At the HISS level, rhombohedral Pb₂CdSn₂S₅ in R3̄m shows a unit cell volume (hexagonal axes) of 728.7 Å³ and a number of formula units Z of 3.